First-principles data

Crystal, Symmetry, Theory, Remark, Result
HgGa2Se3S, P1, r²SCAN+rVV10, -, energy above the hull (EAH) 3 meV/atom; cohesive energy (E_coh) 3.18 eV/atom; calculated density 5.84 g/cm³; formation energy with SOC -0.617 eV/atom
RbNaZrCl6, P-31c, r²SCAN+rVV10, -, energy above the hull (EAH) 34 meV/atom; cohesive energy (E_coh) 3.99 eV/atom; calculated density 2.45 g/cm³
Rb6Si2O7, P21/c, DFT (r2SCAN), -, energy above the hull (EAH) 0.0 meV/atom; cohesive energy (E_coh) 4.57 eV/atom; calculated density 3.95 g/cm³
RbCdSnCl5, C2/c, r²SCAN+rVV10, -, energy above the hull (EAH) 90 meV/atom; cohesive energy (E_coh) 3.04 eV/atom; calculated density 3.21 g/cm³; formation energy with SOC -1.509 eV/atom
Mg9Si5, R-3c, DFT (r2SCAN), -, energy above the hull (EAH) 68 meV/atom; cohesive energy (E_coh) 2.89 eV/atom; calculated density 2.20 g/cm³
RbSbB2O6, Cc, DFT (r2SCAN), -, energy above the hull (EAH) 0.0 meV/atom; cohesive energy (E_coh) 5.48 eV/atom; calculated density 4.21 g/cm³; formation energy with SOC -2.204 eV/atom
RbBe2F5, C2, DFT (r2SCAN), -, energy above the hull (EAH) 0.0 meV/atom; cohesive energy (E_coh) 5.03 eV/atom; calculated density 2.93 g/cm³
Ti3Pt4Bi4, I-42m, DFT (r2SCAN), -, energy above the hull (EAH) 50 meV/atom; cohesive energy (E_coh) 4.77 eV/atom; calculated density 11.64 g/cm³; formation energy with SOC -0.525 eV/atom
Ca2WO5, Pnma, DFT (r2SCAN), -, energy above the hull (EAH) 68 meV/atom; cohesive energy (E_coh) 6.22 eV/atom; calculated density 5.64 g/cm³; formation energy with SOC -2.921 eV/atom
KAuPTe3, C2/m, r²SCAN+rVV10, -, energy above the hull (EAH) 96 meV/atom; cohesive energy (E_coh) 2.95 eV/atom; calculated density 5.50 g/cm³; formation energy with SOC -0.306 eV/atom
LiCe2CuO2Se2, P-4m2, DFT (r2SCAN), -, energy above the hull (EAH) 14 meV/atom; cohesive energy (E_coh) 5.43 eV/atom; calculated density 6.25 g/cm³
CeAgF5, C2/c, DFT (r2SCAN), -, energy above the hull (EAH) 99 meV/atom; cohesive energy (E_coh) 4.72 eV/atom; calculated density 4.28 g/cm³
Cu4Zr7S16, R3m, DFT (r2SCAN), -, energy above the hull (EAH) 0.0 meV/atom; cohesive energy (E_coh) 5.27 eV/atom; calculated density 4.10 g/cm³
TbYV2O8, I-4m2, DFT (r2SCAN), 4f levels left out, energy above the hull (EAH) 0.0 meV/atom; calculated density 4.94 g/cm³
Rb2K3InI6, C2/m, r²SCAN+rVV10, -, energy above the hull (EAH) 16 meV/atom; cohesive energy (E_coh) 2.80 eV/atom; calculated density 3.61 g/cm³; formation energy with SOC -1.472 eV/atom
Na2LaYS4, P2/m, DFT (r2SCAN), -, energy above the hull (EAH) 12 meV/atom; cohesive energy (E_coh) 4.88 eV/atom; calculated density 3.46 g/cm³